| crystal | symmetry | theory | remark | result |
|---|---|---|---|---|
| Au2Ta | P6/mmm | r2SCAN+rVV10 | - | energy above competing phases 29 meV/atom; states at Fermi level 0.27 per eV per atom |
| BiPd2Ca2 | Immm | DFT (r2SCAN) | with spin-orbit coupling | energy above competing phases 54 meV/atom |
| CuYTe2 | P3m1 | DFT (r2SCAN) | - | energy above competing phases 30 meV/atom |
| NH4CrCl3 | Cc | r2SCAN+rVV10 | - | energy above competing phases -2 meV/atom |
| VTiO4 | P2/c | r2SCAN+U | - | energy above competing phases 30 meV/atom |